[r2SCAN] Zr4Ni2N [Fd-3m], Ni–Zr antisite pair, charge: 0: total energy change on exchanging the positions of two nearby atoms = 0.95 eV
[r2SCAN] anti-CdI2-type Ti2O [P-3m1], O and Ti on each other's sites, charge: 0 (remark: ends as another defect, in which an exchanged atom lies far from the site that it was given): total energy change on exchanging the positions of two nearby atoms = 7.71 eV
[r2SCAN] RhAs2 (rhodium diarsenide) [P2_1/c], As–Rh antisite pair, charge: 0: total energy change on exchanging the positions of two nearby atoms = 4.30 eV
[r2SCAN] 2H-carborundum [P6_3mc], C–Si antisite pair, charge: 0: total energy change on exchanging the positions of two nearby atoms = 5.96 eV
[r²SCAN+U] Co2B2O5 (cobalt pyroborate) [P-1], B–Co antisite pair, charge: 0 (remark: ends as another defect, in which an exchanged atom lies far from the site that it was given): total energy change on exchanging the positions of two nearby atoms = 3.09 eV
[r2SCAN] Fe7Co [Im-3m], Co–Fe antisite pair, charge: 0: total energy change on exchanging the positions of two nearby atoms = -0.07 eV
[r2SCAN] W2FeB2 [P4/mbm], Fe–W antisite pair, charge: 0: total energy change on exchanging the positions of two nearby atoms = 1.46 eV
[r2SCAN] anduoite (ruthenium diarsenide), As–Ru antisite pair, charge: 0: total energy change on exchanging the positions of two nearby atoms = 5.71 eV
[r2SCAN] Sc6Ru7Ga16 [Fm-3m], Ga–Sc antisite pair, charge: 0 (remark: ends as another defect, in which an exchanged atom lies far from the site that it was given): total energy change on exchanging the positions of two nearby atoms = -0.20 eV
[r2SCAN] Zr3O [R-3c], O and Zr on each other's sites, charge: 0 (remark: ends as another defect, in which an exchanged atom lies far from the site that it was given): total energy change on exchanging the positions of two nearby atoms = 6.76 eV
[r2SCAN] YFe2Si2 [I4/mmm], Fe and Si on each other's sites, charge: 0: total energy change on exchanging the positions of two nearby atoms = 2.37 eV
[r2SCAN] YRh2B2C [I4/mmm], B and Rh on each other's sites, charge: 0: total energy change on exchanging the positions of two nearby atoms = 4.02 eV
[r2SCAN] LaCoGe3 [I4mm], Co–Ge antisite pair, charge: 0: total energy change on exchanging the positions of two nearby atoms = 1.47 eV
[r²SCAN+rVV10] wurtzite magnesium telluride, Mg–Te antisite pair, charge: 0 (remark: ends as another defect, in which an exchanged atom lies far from the site that it was given): total energy change on exchanging the positions of two nearby atoms = 7.77 eV
[r2SCAN] Ca4Nb2O9 [P2_1/c], Ca–Nb antisite pair, charge: 0: total energy change on exchanging the positions of two nearby atoms = 2.04 eV
[r2SCAN] Sr2Al6O11 [Pnnm], Al–Sr antisite pair, charge: 0 (remark: ends as another defect, in which an exchanged atom lies far from the site that it was given): total energy change on exchanging the positions of two nearby atoms = 5.80 eV
[r2SCAN] Be5Te3Se2 [I-4m2], Be and Te on each other's sites, charge: 0: total energy change on exchanging the positions of two nearby atoms = 9.66 eV
[r2SCAN] D0c Pt3Al, Al–Pt antisite pair, charge: 0: total energy change on exchanging the positions of two nearby atoms = 1.55 eV
[r2SCAN] ilmenite-type zinc metagermanate, Ge–Zn antisite pair, charge: 0: total energy change on exchanging the positions of two nearby atoms = 1.68 eV